BrFRb (I4/mmm) by DFT-HSE06 → conventional cell volume 331.3 Å³, number of formula units Z 4, volume per atom 27.61 Å³
CsScSe$_{2}$ (C2/c) by PET-OMAD-S (machine-learned potential) → conventional cell volume 599.9 Å³, number of atoms in the cell 16
Br$_{3}$CdK (R$\bar{3}$) by r2SCAN+rVV10 → conventional cell volume (hexagonal axes, 30 atoms) 987.0 Å³
CuInZr (P6$_{3}$mc) by DFT-HSE06 → conventional cell volume 114.4 Å³, number of atoms in the cell 6